[r2SCAN+U] CuCr4O12 (C2): total spin moment per formula unit = 1.00 μB